First-principles data

Q: What does r2SCAN+rVV10 give for Rb3TaO4 [Pnma]?
A: The density is 4.37 g/cm^3 and the cohesive energy is 5.19 eV atom⁻¹.